Simulation summary

Fr2MoCuI6 (space group Fm-3m) was studied in DFT (r2SCAN) (remark: not the ground state), where its conventional cell volume (Z = 4) equals 1536 Å³.

Within DFT (PBEsol), rock-salt SrO is found to have a conventional cell volume (Z = 4) of 134.9 Å³.